Computed values

Crystal	Symmetry	Theory	Energy above hull (E_hull) [meV per atom]	Atomisation energy per atom [eV per atom]	Calculated density [g cm⁻³]	ΔEf with SOC [eV per atom]
NaPu(HF2)2F2	P21/c	r2SCAN	70	4.33	4.97	-2.886